DFT results

Compound & Space group & Method & Result \\
\hline
Au3K2 & Immm & r2SCAN & unit cell volume 270.6 Å³; number of formula units Z 2 \\
Tl3I2Br & P-6m2 & PET-OMAD-S (machine-learned potential) & cell volume V 232.4 Å³; number of formula units Z 1 \\
PtRhNi2Si2 & P4mm & r2SCAN & unit-cell volume (6 atoms) 73.92 Å³ \\
WVN2 & Pmn21 & PBEsol & conventional cell volume (Z = 2) 89.17 Å³; volume per atom 11.15 Å³ \\
TiZr2TaSi4 & Pmm2 & PBE & unit-cell volume (8 atoms) 133.5 Å³ \\
ZrGeO4 (zirconium germanate) & I-4m2 & r2SCAN & volume of the unit cell 148.8 Å³; number of formula units Z 2 \\
SrHfO3 (strontium hafnate) & Cmcm & r2SCAN & unit cell volume 269.6 Å³; number of atoms in the cell 20 \\
Pd5Cu10Sn3 & I4mm & r2SCAN & unit cell volume 515.5 Å³; number of formula units Z 2; volume per atom 14.32 Å³ \\
shandite-type Ni3Sn2S2 & R-3m & PBEsol & unit cell volume (hexagonal axes, Z = 3) 331.9 Å³ \\
Ga2Li2SSe3 & P3m1 & optB88-vdW & unit-cell volume 168.7 Å³; number of formula units Z 1 \\
PbHf4Ge & I422 & LDA & cell volume V 240.9 Å³; number of formula units Z 2 \\
CSi3 & P-4m2 & GFN1-xTB (tight binding) & cell volume (Z = 2) 128.0 Å³ \\
Nb2HfSi2C5 & P3m1 & HSE06 & unit cell volume 128.6 Å³; number of formula units Z 1 \\
Ta2ZrGe3 & Pnma & r2SCAN & conventional cell volume (24 atoms) 413.0 Å³ \\
Ru2ZrSrSi2 & P4mm & MACE-MPA-0 (machine-learned potential) & conventional cell volume 122.2 Å³; number of atoms in the cell 6; volume per atom 20.37 Å³ \\
ScBaF5 & P4/mmm & PBEsol & unit cell volume (Z = 1) 88.85 Å³ \\
AgGeSiP3 & P1 & PET-OMAD-S (machine-learned potential) & cell volume (Z = 1) 118.9 Å³ \\
Al5Ag38Ta8Sc29 & P4/mmm & r2SCAN & volume of the unit cell 1516 Å³; number of atoms in the cell 80 \\
FeCo & Cmmm & EAM (force field) & unit cell volume (Z = 2) 45.41 Å³ \\
RhCuS2 & R-3m & r2SCAN & volume of the unit cell (hexagonal axes) 217.8 Å³; number of formula units Z 3; volume per atom 18.15 Å³ \\
Ga4BiAsTe4 & P3m1 & r²SCAN+D4 & cell volume (10 atoms) 309.4 Å³; volume per atom 30.94 Å³ \\
antiperovskite Ti3InC & Pm-3m & PET-OMAD-S (machine-learned potential) & unit cell volume (5 atoms) 74.04 Å³ \\
Co4Fe9 & I4/m & r2SCAN & unit cell volume 299.3 Å³; number of formula units Z 2 \\
CuHgAl4 & P4/mmm & PET-OMat-S (machine-learned potential) & cell volume V (6 atoms) 109.6 Å³; volume per atom 18.26 Å³ \\
Co2Ti3VP6O24 & P1 & r²SCAN+U & cell volume (36 atoms) 437.4 Å³ \\
RuTiO4 & P21/c & r2SCAN & cell volume 250.3 Å³; number of atoms in the cell 24 \\
wurtzite zinc sulfide & P63mc & optB88-vdW & unit cell volume (4 atoms) 81.94 Å³ \\
PtCaOF2 & Ama2 & r2SCAN & volume of the conventional unit cell 275.8 Å³; number of formula units Z 4; volume per atom 13.79 Å³ \\
LiGe2As3 & Cmc21 & r²SCAN+rVV10 & unit-cell volume 548.2 Å³; number of atoms in the cell 24 \\
TiPdIn & P-62m & HSE06 & volume of the unit cell (9 atoms) 155.1 Å³; volume per atom 17.24 Å³ \\
Ga4Au2AgCuO8 & C2/m & PBE0+SOC & cell volume 376.3 Å³; number of formula units Z 2 \\
PdMg4Y & Pmma & r2SCAN & cell volume V (Z = 2) 267.7 Å³ \\